DFT results

Compound; Space group; Functional; Remark; Total spin moment per formula unit [μB]
Sr2Cu3O4Cl2; I4/mmm; DFT-PBEsol; doubtful; 0.83
FeB2 (iron boride); Cmcm, No. 63; DFT-r2SCAN; -; 0.00
BiNi3O6 (bismuth nickel oxide); Pnma, No. 62; r²SCAN+U+rVV10; the magnetic order is undecided; 0.00
Hg4Hf5N4 (mercury hafnium nitride); R-3m, No. 166; DFT-r2SCAN; -; 0.00